Within HSEsol, CaMg7Cd16Se16S8 (No. 6) is found to have a unit cell volume of 1263 Å³ and a number of formula units Z of 1.
Within EAM (force field), Ni4Co8Pd3Pt (No. 156) is found to have a unit cell volume of 194.4 Å³ and a number of formula units Z of 1.
Sr2PdAg (R3m) was studied in HSE06, where its unit cell volume (hexagonal axes, Z = 3) equals 430.1 Å³.
PbSnO3 (No. 161) was studied in PET-OMat-S (machine-learned potential), where its unit cell volume (hexagonal axes, Z = 6) equals 425.9 Å³.
Within r²SCAN, NaCo4As12 (No. 204) is found to have a unit cell volume of 564.7 Å³ and a number of formula units Z of 2.
Ag2InAlS2Se2 (No. 1) was studied in optPBE-vdW, where its unit cell volume equals 203.4 Å³ and its number of formula units Z equals 1.
FeB-type TiSi (No. 62) was studied in PBE+D3, where its unit cell volume equals 114.5 Å³ and its number of atoms in the cell equals 8.
Within PET-OMAD-S (machine-learned potential), PbHg3ZnTe5 (R3m) is found to have a unit cell volume (hexagonal axes, Z = 3) of 1059 Å³.
AlGa2As3 (No. 36) was studied in GGA-PBEsol, where its unit cell volume (24 atoms) equals 551.9 Å³ and its volume per atom equals 23.00 Å³.
CoNbO3 (No. 148) was studied in revPBE0, where its unit cell volume (hexagonal axes) equals 338.5 Å³, its number of formula units Z equals 6 and its volume per atom equals 11.28 Å³.
Cu6ZnGe (No. 187) was studied in LDA, where its unit cell volume equals 92.75 Å³ and its number of formula units Z equals 1.
LiLa2TaO6 (No. 14) was studied in HSE06, where its unit cell volume (20 atoms) equals 259.2 Å³.
Y4CuIn (P21/m) was studied in r²SCAN, where its unit cell volume equals 324.2 Å³ and its number of atoms in the cell equals 12.
Within rMS-RPBEl, InAlGa2S6 (No. 8) is found to have a unit cell volume of 418.9 Å³, a number of formula units Z of 2 and a volume per atom of 20.94 Å³.
Within PET-OMAD-S (machine-learned potential), LuYAl6 (No. 123) is found to have a unit cell volume of 148.0 Å³ and a number of formula units Z of 1.
Within r²SCAN, Ca3Au4Al2 (No. 12) is found to have a unit cell volume (18 atoms) of 398.5 Å³.